Compound & Symmetry & Method & Remark & Magnetic moment [μB/formula unit] \\
\hline
rhombohedral Cr$_4$AgZnTe$_2$Se$_6$ & R3m & r2SCAN+rVV10 & another spin order may be lower & 11.34 \\
LuSc6Se8 & P63mc & r²SCAN & - & 0.00 \\
tetragonal LiNi$_4$O$_5$ & I4/m & r²SCAN & - & 0.00 \\
Pd5Sn3 & C2/c & PBE & - & 0.00 \\
monoclinic BeZnP$_4$ & P2$_1$/c & r²SCAN & - & 0.00 \\
HfMnSn2 & Cmmm & r²SCAN & - & 0.00 \\
VAu3 & Pm-3m & r²SCAN & other calculations of this phase find no net moment & 3.56 \\
cubic neodymium chromite & Pm$\bar{3}$m & WC & not the ground state & 6.00 \\